{"formula": "SrHgTi2O6", "sg": "P42/nmc, No. 137", "xc": "r2SCAN with independent particles and HSE06's gap, at 589 nm", "birefringence at 589 nm, if that lies below the direct gap": 0.053, "refractive index at 589 nm, if that lies below the direct gap": 2.55}
{"formula": "Hg3SnF6", "sg": "P21/c", "xc": "r2SCAN with independent particles and HSE06's gap, at 589 nm", "birefringence at 589 nm, if that lies below the direct gap": 0.763, "refractive index at 589 nm, if that lies below the direct gap": 2.06}
{"formula": "BaSnF4", "sg": "P4/nmm", "xc": "r2SCAN with independent particles and HSE06's gap, at 589 nm", "birefringence at 589 nm, if that lies below the direct gap": 0.081, "refractive index at 589 nm, if that lies below the direct gap": 1.78}
{"formula": "Au3Sc2InO6", "sg": "P63/mcm, No. 193", "xc": "r2SCAN+rVV10 with independent particles and HSE06's gap, at 589 nm", "birefringence at 589 nm, if that lies below the direct gap": 0.342, "refractive index at 589 nm, if that lies below the direct gap": 2.58}
{"formula": "AcSeBr", "sg": "P21/c, No. 14", "xc": "r2SCAN with independent particles and HSE06's gap, at 589 nm", "birefringence at 589 nm, if that lies below the direct gap": 0.116, "refractive index at 589 nm, if that lies below the direct gap": 2.21}
{"formula": "K2In2SiS4", "sg": "P21", "xc": "r2SCAN with independent particles and HSE06's gap, at 589 nm", "birefringence at 589 nm, if that lies below the direct gap": 0.288, "refractive index at 589 nm, if that lies below the direct gap": 2.58}
{"formula": "RbInZrBr6", "sg": "R3", "xc": "r2SCAN+rVV10 with independent particles and HSE06's gap, at 589 nm", "birefringence at 589 nm, if that lies below the direct gap": 0.057, "refractive index at 589 nm, if that lies below the direct gap": 2.18}
{"formula": "Cs6S3Br7", "sg": "P2", "xc": "r2SCAN+rVV10 with independent particles and HSE06's gap, at 589 nm", "birefringence at 589 nm, if that lies below the direct gap": 0.334, "refractive index at 589 nm, if that lies below the direct gap": 1.97}